According to r2SCAN meta-GGA, tetragonal Pd9Au2Sn in #123 has an energy above the convex hull of 14 meV per atom, an E_coh of 4.13 eV per atom, a density of states at the Fermi level of 0.80 per eV per atom, an unrenormalised electronic heat capacity coefficient of 22.7 mJ/(mol K²), a mass density of 12.99 g/cm³ and a formation energy with SOC of -0.215 eV per atom.